First-principles data

Formula & Symmetry & Theory & Result \\
\hline
MgFeBeH$_{6}$ & P4/n, no. 85 & r2SCAN & cell volume (Z = 2) 116.6 Å³; volume per atom 6.480 Å³ \\
barium nickel trioxide & P6$_{3}$mc, #186 & PET-OMat-S (machine-learned potential) & cell volume (10 atoms) 136.2 Å³ \\